Calculated properties

DFT-r2SCAN run on monoclinic ScSe₂ [C2/m], calculated at 600 K finished: frequency below which heat is carried (50%) = 51 cm-1, frequency below which heat is carried (90%) = 143 cm-1
DFT-r2SCAN run on hexagonal Ba₇Cl₂F₁₂ [P6̄], calculated at 300 K finished: frequency below which heat is carried (50%) = 33 cm-1, frequency below which heat is carried (90%) = 102 cm-1